Calculated properties

We ran MACE-MPA-0 (machine-learned potential) on Al3 Ga1 Ti3 Zr1 [Pm] and found that its unit cell volume is 134.2 Å³, its number of formula units Z is 1 and its volume per atom is 16.77 Å³.

When Nb5Se4 [I4/m] is calculated with r2SCAN, the unit cell volume (Z = 2) is 340.9 Å³.

When Ba1 Mn4 O12 Sr3 [P6̄m2] is calculated with r²SCAN+U, the cell volume V is 239.2 Å³ and the number of formula units Z is 1.

We ran r2SCAN on Pu1 Ru1 [Pm3̄m] (remark: doubtful) and found that its volume of the unit cell (2 atoms) is 39.20 Å³.

When Mn1 Ni1 Sc6 [Pnma] is calculated with r2SCAN, the unit-cell volume (Z = 4) is 682.9 Å³ and the volume per atom is 21.34 Å³.

We ran r²SCAN+U on Fe1 Mo4 O15 Sr5 [P1] and found that its unit cell volume (Z = 1) is 317.2 Å³ and its volume per atom is 12.69 Å³.

When BaGa2PH2 [Cm] is calculated with r2SCAN, the volume of the conventional unit cell (24 atoms) is 475.4 Å³.

When Hf2CS [R-3m] is calculated with r2SCAN, the conventional cell volume (hexagonal axes) is 180.6 Å³ and the number of atoms in the cell is 12.

When As16 Bi1 Sn8 Zn7 [I4̄] is calculated with HSEsol, the volume of the conventional unit cell (64 atoms) is 1646 Å³.

When Ba2 Cr1 O4 [Pnma] is calculated with r²SCAN+U, the unit cell volume (28 atoms) is 474.3 Å³ and the volume per atom is 16.94 Å³.

When Fe1 Mn2 Ni1 [I4̄m2] is calculated with SevenNet-l3i5 (machine-learned potential) (remark: doubtful: it relaxed to a cell whose proportions differ from the given one's by over 8%), the cell volume (Z = 2) is 89.86 Å³.

We ran r2SCAN on MoRu3Ge4 [R3] and found that its unit-cell volume (hexagonal axes, 24 atoms) is 349.5 Å³.

We ran PBEsol on Ag2 Cu1 Sn2 [C2/m] and found that its conventional cell volume is 189.5 Å³, its number of atoms in the cell is 10 and its volume per atom is 18.95 Å³.

When Ga1 In5 P4 Sb2 [P3m1] is calculated with PBEsol, the unit cell volume is 328.3 Å³ and the number of atoms in the cell is 12.

We ran SevenNet-l3i5 (machine-learned potential) on F1 K3 S1 [Pm3̄m] and found that its cell volume V (5 atoms) is 127.5 Å³.

We ran HSEsol on HfZr2MoN4 [P-6m2] and found that its unit cell volume is 88.19 Å³ and its number of formula units Z is 1.